formula; space group; theory; result
FeSb3(PO4)4; Pm; r²SCAN+U; "electron effective mass for density of states calculations 23 m0; electron effective density of states (Nc) at room temperature 2.8e+21 cm^-3; energy offset of the next same-spin conduction band 0.03 eV; effective mass (holes) 1.5 m0; m_dh* 3.2 m0; effective DOS N_v (T = 300 K) 1.5e+20 cm^-3"
InGa3Sb4; P-43m; r²SCAN+rVV10; "electron effective mass for density of states calculations 0.020 m0; electron effective density of states (Nc) at room temperature 7.1e+16 cm^-3; energy separation to the next conduction band 0.94 eV; effective mass (holes) 0.30 m0; m_dh* 1.0 m0; effective DOS N_v (T = 300 K) 2.5e+19 cm^-3"
Ba2YMoO6; P2_1/c; r²SCAN+U; "electron effective mass for density of states calculations 0.78 m0; electron effective density of states (Nc) at room temperature 1.7e+19 cm^-3; energy offset of the next same-spin conduction band 0.00 eV; energy distance to the bottom of the conduction band of opposite spin 0.53 eV; effective mass (holes) 3.7 m0; m_dh* 4.7 m0"
Li4GdBiO6; C2; r2SCAN; "electron effective mass for density of states calculations 0.42 m0; electron effective density of states (Nc) at room temperature 6.9e+18 cm^-3; energy offset of the next same-spin conduction band 2.74 eV; energy distance to the bottom of the conduction band of opposite spin 0.04 eV; effective mass (holes) 3.6 m0; m_dh* 4.2 m0"
RbTl2ErBr6; R3; r²SCAN+rVV10; "electron effective mass for density of states calculations 3.9 m0; electron effective density of states (Nc) at room temperature 1.9e+20 cm^-3; energy separation to the next conduction band 0.15 eV; effective mass (holes) 4.0 m0; m_dh* 5.3 m0; effective DOS N_v (T = 300 K) 3e+20 cm^-3"
Rb3CaPb2Br9; P-3m1; r²SCAN+rVV10; "electron effective mass for density of states calculations 0.51 m0; electron effective density of states (Nc) at room temperature 9.2e+18 cm^-3; energy separation to the next conduction band 0.12 eV; effective mass (holes) 0.67 m0; m_dh* 0.63 m0; effective DOS N_v (T = 300 K) 1.3e+19 cm^-3"
LiSr2TcO6; P21/c; r2SCAN; "electron effective mass for density of states calculations 2.2 m0; electron effective density of states (Nc) at room temperature 8e+19 cm^-3; energy separation to the next conduction band 0.00 eV; effective mass (holes) 3.4 m0; m_dh* 12 m0; effective DOS N_v (T = 300 K) 1e+21 cm^-3"
C5H6MnN8; Fdd2; r²SCAN+rVV10; "electron effective mass for density of states calculations 8.5 m0; electron effective density of states (Nc) at room temperature 6.3e+20 cm^-3; energy offset of the next same-spin conduction band 0.03 eV; effective mass (holes) 43 m0; m_dh* 11 m0; effective DOS N_v (T = 300 K) 9.1e+20 cm^-3"